Computed values

crystal & space group & method & result \\
\hline
tetragonal Zn₃Ti₂N₄ & No. 139 & r2SCAN & ΔEf -0.71 eV/atom \\
monoclinic La₈CuSn₂ & No. 12 & r2SCAN & atomic volume 32.2 Å^3/atom \\